| Formula | Symmetry | Functional | Remark | Net moment per formula unit [μB] |
|---|---|---|---|---|
| K3TeCl | P21/m | r2SCAN+rVV10 | - | 0.00 |
| Nb8TlLi23O32 | Cm | HSE06 hybrid DFT | - | 0.00 |
| InGa3O6 | Cm | HSE06 hybrid DFT | - | 0.00 |
| MnLiPO4 | I-4 | DFT-LDA | other calculations of this phase find no net moment | 5.00 |
| IrNa5O6 | C2/m | r2SCAN meta-GGA | - | 2.00 |
| Al2AgNaSe4 | I-4 | r2SCAN meta-GGA | - | 0.00 |
| PtS2 | P63mc | optB86b-vdW | - | 0.00 |
| AlGa15Zn8Ge8N32 | I-4 | r2SCANh | - | 0.00 |
| Co6PtNi | P4/nmm | r2SCAN meta-GGA | another spin order may be lower | 12.48 |
| Sn7Pd3Sb2 | P-3m1 | DFT (PBE) | - | 0.00 |
| EuB6 | Pm-3m | revPBE | - | 6.80 |
| Fe2CaSi2 | Fmmm | r2SCAN meta-GGA | another spin order may be lower | 4.06 |
| Cr5F12 | C222 | r2SCAN+U | - | 2.00 |
| NbAlSb | P4/nmm | r2SCAN+rVV10 | - | 0.00 |
| VZrS4 | P-6m2 | HSE03 | doubtful; another spin order may be lower | 1.05 |
| CoNi2In | P4/mmm | DFT-LDA | another spin order may be lower | 1.99 |
| ZnSiAs2 | Pna21 | r2SCAN meta-GGA | - | 0.00 |
| AlInCuTe4 | P2221 | r2SCAN+rVV10 | - | 0.00 |
| Zr2GeTe | P63/mmc | DFT (PBEsol) | - | 0.00 |
| Li2CuTaS4 | P-42m | r2SCAN meta-GGA | - | 0.00 |
| Cu4LiB10C10N10I5 | P1 | r2SCAN+rVV10 | - | 0.00 |
| Sr2NiCu | P63/mmc | r2SCAN+rVV10 | - | 0.00 |
| MgCs3H5 | I4/mcm | r2SCAN+rVV10 | - | 0.00 |
| GaTi2Ge3 | Pmma | r2SCAN meta-GGA | - | 0.00 |
| In4Ti3ZrSc4 | C2/m | r2SCAN meta-GGA | another spin order may be lower | 7.94 |
| CoPdNi4 | P4mm | r2SCAN+rVV10 | another spin order may be lower | 5.19 |
| pseudo-hollandite Cr5TlSe8 | - | r2SCAN0 | - | 15.00 |
| CrCuRbCl6 | C2 | r2SCAN+U+rVV10 | - | 0.00 |
| RhFeNa2O4 | R-3m | r2SCAN+U | the magnetic order is undecided | 5.00 |
| ScNiBC | P4/nmm | r2SCAN meta-GGA | - | 0.00 |
| VZn2O4 | P4122 | r2SCAN meta-GGA | the magnetic order is undecided | 1.00 |
| PtCo2TlO6 | Cmcm | r2SCAN meta-GGA | the magnetic order is undecided | 0.00 |